First-principles data

- Ce3Ir2B2N3 (I4/mmm): r2SCAN meta-GGA average volume per atom 14.4 Å3/atom
- WC/3C-SiC (001) Schottky junction: r2SCAN meta-GGA interface energy E<sub>int</sub> 3.16 J m-2
- CaCoMnGe2 (I-4m2), +1.5% biaxial strain in the (001) plane: DFT-LDA magnetization M 0.41 μ_B/atom
- Ca<sub>2</sub>YTe<sub>3</sub> (Immm): r2SCAN+rVV10 interband contribution to ε<sub>2</sub> at 0.5 eV 0.74, interband contribution to ε<sub>2</sub> at 0.75 eV 0.34, interband contribution to ε<sub>2</sub> at 1 eV 3.0, interband contribution to ε<sub>2</sub> at 1.25 eV 1.2, interband contribution to ε<sub>2</sub> at 1.5 eV 0.77, interband contribution to ε<sub>2</sub> at 2 eV 0.69
- Y<sub>2</sub>CuAl<sub>3</sub> (P3m1): r2SCAN meta-GGA principal component of the electric field gradient at the copper site 2.90 ×10²¹ V/m², η<sub>Q</sub>(Cu) 0.00, magnitude of e²qQ/h at the Cu site 15.4 MHz, Cu NQR frequency ν<sub>NQR</sub> (highest line) 7.71 MHz
- ordered MgSe<sub>0.2</sub>S<sub>0.8</sub> (I4/mmm), neutral Se-site vacancy (V<sub>Se</sub>), Se-rich: r2SCAN meta-GGA defect formation energy 4.19 eV
- RuNi3Cu4 (Cmm2), +2.25% shear strain between [010] and [100]: CHGNet 0.3.0 (machine-learned potential) elastic strain energy 1.565 meV/atom, shear stress 1.888 GPa
- ordered LiCaP<sub>0.5</sub>As<sub>0.5</sub> (P-6m2): r2SCAN meta-GGA effective mass of electrons 0.50 m0
- Fe<sub>7</sub>Si(101) surface (I4/mmm), outermost layer a half layer of Si, subsurface Fe: r2SCAN meta-GGA workfunction 4.45 eV
- C<sub>10</sub>H<sub>20</sub>N<sub>2</sub>NiS<sub>4</sub> (P2<sub>1</sub>/c): r2SCAN+rVV10 shifted to the HSE06 gap E<sub>onset</sub> (direct absorption, α = 1/μm) 3.51 eV, calculated excess of the optical onset over the energy gap 0.01 eV, E<sub>onset</sub> (direct absorption, α = 10/μm) 4.14 eV, optical absorption coefficient for vertical transitions at a wavelength of 589 nm 0.00 per μm, ideal solar cell efficiency for a 0.5 μm thick absorber with direct absorption only 1.0 %
- Sc<sub>4</sub>FeSb (C2/c): r2SCAN meta-GGA saturation magnetic polarisation J<sub>s</sub> 0.072 T, DOS spin polarization at E<sub>F</sub> -7 %
- VSb2 (I4/mcm): DFT-LDA DOS near E<sub>F</sub> (about ±0.2 eV) 0.839 states/eV per atom